Calculated properties

| Compound | Symmetry | Functional | Remark | Result |
|---|---|---|---|---|
| SiGeO4 | #4 | PET-OMat-S+D3(BJ) (machine-learned potential) | - | cell volume 182.4 Å³; number of formula units Z 2 |
| Fe3Al | #225 | revPBE | - | cell volume 193.4 Å³; number of atoms in the cell 16; volume per atom 12.09 Å³ |
| BN | #187 | LDA | - | cell volume 34.00 Å³; number of formula units Z 2; volume per atom 8.499 Å³ |
| Mn9InGa2 | #189 | PBEsol | doubtful | cell volume 142.1 Å³; number of atoms in the cell 12 |
| fcc Cu | - | r2SCAN | - | cell volume 45.76 Å³; number of atoms in the cell 4 |
| Ti5Ge3 | #193 | r2SCAN | - | cell volume (16 atoms) 256.3 Å³ |
| RuCo2NiSi8 | C2/m | GFN1-xTB (tight binding) | - | cell volume (Z = 2) 349.6 Å³ |
| ordered MoS0.5SeTe0.5 | #156 | LDA | - | cell volume 117.5 Å³; number of atoms in the cell 6 |
| K2Ba2OTe2 | #139 | r2SCAN | - | cell volume (14 atoms) 508.9 Å³ |
| ZrNi4Cu | #216 | PBEsol | - | cell volume (Z = 4) 292.4 Å³ |
| PtNiGe2 | #31 | r2SCAN | - | cell volume 119.9 Å³; number of formula units Z 2 |
| Ti6W5Al | Immm | SevenNet-l3i5 (machine-learned potential) | - | cell volume 384.5 Å³; number of formula units Z 2 |
| Ni4SiB | #6 | r2SCAN | - | cell volume 174.2 Å³; number of formula units Z 3 |
| Al5InP6 | #157 | PET-OMAD-S (machine-learned potential) | - | cell volume 254.4 Å³; number of formula units Z 1 |
| WMoP2Sb2 | #8 | rSCAN | - | cell volume 217.5 Å³; number of formula units Z 2; volume per atom 18.13 Å³ |
| YZn2Al | #194 | r2SCAN | - | cell volume (Z = 2) 150.8 Å³; volume per atom 18.85 Å³ |
| Y2TeO6 | #19 | r2SCAN | - | cell volume 474.8 Å³; number of formula units Z 4 |
| CaMg6Zn6 | P6/mmm | PET-OMAD-S (machine-learned potential) | - | cell volume 239.5 Å³; number of formula units Z 1 |
| ScRu4Si3 | #123 | r2SCAN | - | cell volume 105.0 Å³; number of formula units Z 1 |
| Ge6SSe3Te2 | P3m1 | r2SCAN | - | cell volume 294.6 Å³; number of formula units Z 1; volume per atom 24.55 Å³ |
| CaZn3O4 | #115 | r2SCAN | - | cell volume 104.9 Å³; number of atoms in the cell 8; volume per atom 13.11 Å³ |
| Zr2RuZn | #123 | PBEsol | - | cell volume (Z = 1) 69.58 Å³; volume per atom 17.39 Å³ |
| Rb3NaTh3S8 | #166 | r2SCAN+rVV10 | - | cell volume (hexagonal axes, 45 atoms) 1379 Å³; volume per atom 30.64 Å³ |
| ordered InP0.5As0.5 | #160 | PET-MAD-S 1.6 (machine-learned potential) | - | cell volume (hexagonal axes) 648.8 Å³; number of atoms in the cell 24 |
| ordered Sn0.5Ge0.5 | #25 | PBEsol | - | cell volume 229.1 Å³; number of atoms in the cell 8 |
| BaZrWN4 | #1 | r2SCAN | - | cell volume (Z = 4) 532.3 Å³ |
| ordered BeZn2S1.5Se1.5 | #8 | PBEsol | - | cell volume 454.2 Å³; number of atoms in the cell 24 |
| CsCeTiS4 | #11 | r2SCAN+rVV10 | - | cell volume (14 atoms) 407.1 Å³; volume per atom 29.08 Å³ |
| Ba2Sr3O5 | R-3m | r2SCAN | - | cell volume (hexagonal axes) 562.5 Å³; number of atoms in the cell 30; volume per atom 18.75 Å³ |
| LaYO3 | #164 | PBEsol | - | cell volume 146.1 Å³; number of formula units Z 2 |
| BaPdAs | #187 | rSCAN | - | cell volume 79.22 Å³; number of atoms in the cell 3; volume per atom 26.41 Å³ |
| Mg3GaO2 | #194 | r2SCAN | - | cell volume 146.9 Å³; number of atoms in the cell 12 |